{"compound": "tetragonal Ga₃Ir₄V", "space_group": "I4/mmm", "method": "r2SCAN + spin-orbit coupling", "anisotropy constant K [MJ/m³]": 0.20, "magnetic anisotropy energy (MAE) [meV per magnetic atom]": 0.14}
{"compound": "cubic Po", "space_group": "Pm3̄m", "system": "(311) surface plane, slab thickness = 7.0 Å", "method": "DFT-r2SCAN", "density of electronic states g(E) within roughly 0.2 eV on either side of the Fermi level [states/eV per atom]": 0.640}
{"compound": "Pt(111)/LaSeF(0001) junction", "method": "r2SCAN+rVV10", "remark": "this method failed a lab check: work of separation", "work of separation [J/m^2]": 1.76}
{"compound": "cubic Zn₆V", "space_group": "Fm3̄m", "method": "DFT-r2SCAN", "small-sphere absorption in water over the 400–700 nm range [μm²/μm³]": 11, "small-sphere absorption in water over the 700–1350 nm range [μm²/μm³]": 6.8}
{"compound": "orthorhombic UBaPO₂", "space_group": "Cmcm", "method": "DFT-r2SCAN", "average electron effective mass [m0]": 1.60}
{"compound": "orthorhombic AlVGe", "space_group": "Fdd2", "method": "DFT-r2SCAN", "formation energy [eV per atom]": -0.3}
{"compound": "monoclinic Ce₂CaRb₃Se₆", "space_group": "C2/m", "method": "r2SCAN+rVV10", "Fermi-level DOS projected onto Ca 3d orbitals (per eV per Ca atom)": 0.005, "Fermi-level DOS projected onto Ce 5d orbitals (per eV per Ce atom)": 0.003, "Fermi-level DOS projected onto Ce 4f orbitals (per eV per Ce atom)": 5.44, "Fermi-level DOS projected onto Se 4p orbitals (per eV per Se atom)": 0.003}
{"compound": "tetragonal Sr₂SiO₃Cl₂", "space_group": "I4/m", "system": "(100) surface plane, top layer half a layer of Sr₄O₄Cl₂, then Si, from the bulk band edges", "method": "DFT-r2SCAN", "surface ionization potential [eV]": 6.0}
{"compound": "monoclinic Al₆ZnSr₂", "space_group": "C2/m", "method": "DFT-r2SCAN", "density of electronic states g(E) within roughly 0.2 eV on either side of the Fermi level [states/eV per atom]": 0.335}
{"compound": "monoclinic CrFeYO₅", "space_group": "P2₁/c", "method": "r2SCAN+U shifted to the HSE06 gap", "refractive index extrapolated to infinite wavelength": 2.26, "electronic dielectric constant": 5.09, "optical constant n at 589 nm": 2.42, "zero-frequency electronic birefringence Δn(0)": 0.177, "birefringence (λ = 589 nm)": 0.219, "direct absorption onset at α = 1 μm⁻¹ [eV]": 2.40}
{"compound": "hexagonal Ni₅Co", "space_group": "P6̄2m", "system": "j: 1.0, double counting: fixed, bands: r2scan, kelvin: 600", "method": "r2SCAN+DMFT at 600 K with J = 1 eV and a fixed double counting", "magnetic-ion share of the DMFT DOS at the gap edge where that share is smaller (0 if gapless or if a wide band sets the gap) [%]": 0.00}
{"compound": "K2CdBr3Cl", "space_group": "Immm", "method": "r2SCAN+rVV10", "energy above hull (E_hull) [meV per atom]": 48, "cohesion energy [eV per atom]": 2.92, "mass density [g cm⁻³]": 3.39}
{"compound": "tetragonal Pd₂YMg", "space_group": "P4/mmm", "method": "DFT-PBEsol", "minimum optical phonon frequency ω_min at the Γ point (imaginary modes negative) [cm⁻¹]": 101.5}
{"compound": "orthorhombic Al₅Sb₃Se₃", "space_group": "Pmm2", "method": "HLE16", "harmonic average of the effective mass of holes over crystal directions [m0]": 0.331}
{"compound": "4H-SiC covered by amorphous Zr₀.₇Si₀.₃O₁.₇₁N₀.₁₉", "method": "r2SCAN with hybrid band edges", "remark": "a learned potential made the glass", "VBO (4H-SiC − Zr₀.₇Si₀.₃O₁.₇₁N₀.₁₉) [eV]": 1.823}
{"compound": "FeCo2Pt", "space_group": "I-4m2", "method": "DFT-r2SCAN", "Drude plasma energy ħΩ_p [eV]": 6.24, "rms Fermi velocity ⟨v_F²⟩^(1/2) [×10⁵ m/s]": 5.17, "product of resistivity and mean free path [×10⁻¹⁶ Ω m²]": 8.22, "minimum plasma frequency [eV]": 5.96, "maximum Drude plasma frequency [eV]": 6.37, "electrical resistivity times electron mean free path (ρ·λ) for transport along the best axis [×10⁻¹⁶ Ω m²]": 7.39}